Computed values

a-LaAlO (atomic ratio La:Al:O = 20:20:60), H interstitial (H_i) / HSE (remark: this method failed its lab check; a learned potential made the glass) / standard deviation over sites of the transition level above valence band (+1/0) 0.28 eV / standard deviation over sites of the transition level above valence band (0/-1) 0.81 eV / standard deviation over sites of the transition level above valence band (+1/-1) 0.39 eV
a-AlN (atomic ratio Al:N = 50:50), H interstitial (H_i) / HSE (remark: this method failed its lab check in oxides; a learned potential made the glass) / standard deviation over sites of the transition level above valence band (+1/-1) 0.26 eV